Compound & Space group & Theory & Result \\
\hline
Li3RhF6 & R-3 & r2SCAN shifted to the HSE06 gap & static refractive index n(0) 1.55; high-frequency dielectric constant ε$_{∞}$ 2.40; real part of the complex refractive index at 589 nm 1.57; Δn(λ → ∞) 0.006; birefringence value (Δn) at λ = 589 nm 0.006; ν$_{d}$ 54 \\
Bi$_{4}$SnTe$_{7}$ & #164 & r2SCAN+rVV10 shifted to the HSE06 gap & static refractive index n(0) 5.27; high-frequency dielectric constant ε$_{∞}$ 27.7; real part of the complex refractive index at 589 nm 6.56; Δn(λ → ∞) 0.247; birefringence value (Δn) at λ = 589 nm 0.619; lowest photon energy with direct absorption coefficient α$_{dir}$ ≥ 1 μm⁻¹ 1.01 eV \\
C$_{14}$H$_{6}$CoKN$_{2}$O$_{8}$ & #88 & r2SCAN+rVV10 shifted to the HSE06 gap & static refractive index n(0) 1.82; high-frequency dielectric constant ε$_{∞}$ 3.30; real part of the complex refractive index at 589 nm 1.86; Δn(λ → ∞) 0.153; birefringence value (Δn) at λ = 589 nm 0.167; ν$_{d}$ 26 \\
Sr$_{2}$ZnNpS$_{5}$ & #36 & r2SCAN shifted to the HSE06 gap & static refractive index n(0) 2.30; high-frequency dielectric constant ε$_{∞}$ 5.27; real part of the complex refractive index at 589 nm 2.42; Δn(λ → ∞) 0.097; birefringence value (Δn) at λ = 589 nm 0.134; lowest photon energy with direct absorption coefficient α$_{dir}$ ≥ 1 μm⁻¹ 2.63 eV \\